According to MS0, a substitutional Ga impurity at the In site (Ga_In) in InCaB2O6 (R-3) (substitution level 1/4) has an average DOS within approximately ±0.4 eV of the Fermi level of 0.438 states/eV per atom.
At the PBEsol level, Bi2Sn2InTl (Pm) (SL with (m, n) = (2, 2)) shows an average DOS within approximately ±0.4 eV of the Fermi level of 0.520 states/eV per atom.
At the r²SCAN level, Al2ZrSr2BaO9 (P-3m1) (-0.5% (0001) biaxial strain) shows an average DOS within approximately ±0.4 eV of the Fermi level of 0.618 states/eV per atom, an E_strain of 0.590 meV per atom and an average of the two in-plane principal stresses (tension taken as positive) of -1.563 GPa.
At the AM05 level, Mn2ScBa3O9 (P-3m1) shows an average DOS within approximately ±0.4 eV of the Fermi level of 0.536 states/eV per atom and a largest local spin magnetic moment μ_spin of 2.145 μ_B.
According to HSE06, SnPtRh2 (P4/mmm) has an average DOS within approximately ±0.4 eV of the Fermi level of 0.505 states/eV per atom.
According to MS0, a neutral Sn antisite on the Hf site (Sn_Hf) (13-fold site) in Sn2RhHf6 (P-62m) (calculated in a cell of 27 atoms) has an average DOS within approximately ±0.4 eV of the Fermi level of 0.759 states/eV per atom.
According to rSCAN, L10 PdMn (under uniaxial strain of +3% in the [001] direction) has an average DOS within approximately ±0.4 eV of the Fermi level of 0.351 states/eV per atom and a largest local spin magnetic moment μ_spin of 4.115 μ_B. When unstrained PdMn (CuAuI type, P4/mmm) is measured, the ordered moment is 4.4 μB (for Mn, 298 K, neutron diffraction).
According to r²SCAN, a neutral Rh antisite on the Zr site (Rh_Zr) in ZnRhZrMg (F-43m) (calculated in a cell of 32 atoms) has an average DOS within approximately ±0.4 eV of the Fermi level of 0.536 states/eV per atom.
At the HSE06 level, the neutral Zr vacancy (V_Zr) (next to 12 Cr and 4 Zr) in AlCr8Zr3 (P3m1) (calculated in a cell of 36 atoms) shows an average DOS within approximately ±0.4 eV of the Fermi level of 0.749 states/eV per atom.
According to PBEsol, Sb substituting for As in Sr5BiAs2 (Fmmm) (1 in 8) has an average DOS within approximately ±0.4 eV of the Fermi level of 0.313 states/eV per atom.
At the r²SCAN level, Cd substituting for In in LaIn2Sn (P4/mmm) (1 in 16) shows an average DOS within approximately ±0.4 eV of the Fermi level of 0.481 states/eV per atom.
At the HISS level, a substitutional Ca impurity at the Rh site (Ca_Rh) in RhTi2 (I4/mmm) (substitution level 1/9) shows an average DOS within approximately ±0.4 eV of the Fermi level of 0.419 states/eV per atom.